- MnFe₈ (space group I4/mmm): DFT (r2SCAN) unit-cell volume 213.8 Å³, number of atoms in the cell 18
- ordered ZnTe₀.₇₅Se₀.₂₅ (space group Cm): DFT (r2SCAN) (remark: doubtful: this method may have relaxed the cell to another structure than the given one) unit-cell volume 489.6 Å³, number of atoms in the cell 16, volume per atom 30.60 Å³
- Mg2ZrTiO6 (space group I4mm): MACE-MPA-0 (machine-learned potential) unit-cell volume (20 atoms) 289.8 Å³
- V₂Sn (space group I4/mmm): r2SCAN+SOC unit-cell volume (6 atoms) 93.97 Å³
- YCu₃Sb₃ (space group P6₃/mmc): r2SCAN+rVV10 unit-cell volume (14 atoms) 306.6 Å³
- SrSc₂ZrO₆ (space group Pmc2₁): MACE-MPA-0 (machine-learned potential) unit-cell volume 251.7 Å³, number of atoms in the cell 20, volume per atom 12.59 Å³
- LaInOSe₂ (space group Aem2): DFT (r2SCAN) unit-cell volume 463.6 Å³, number of formula units Z 4
- Ca₂ScAg₄Ge₃ (space group P4̄m2): MACE-MPA-0 (machine-learned potential) unit-cell volume (Z = 1) 218.0 Å³
- Sr₃ZrIrO₇ (space group I4mm): SevenNet-0 (machine-learned potential) unit-cell volume (Z = 2) 351.7 Å³
- CsPbBiF₆ (space group P312): DFT-PBEsol unit-cell volume (9 atoms) 218.7 Å³, volume per atom 24.30 Å³
- SrCdO₂ (space group P4/mmm): MACE-MPA-0 (machine-learned potential) unit-cell volume 62.30 Å³, number of formula units Z 1
- SnSe2 (space group I-42d): hybrid DFT (HSE06) unit-cell volume (12 atoms) 402.2 Å³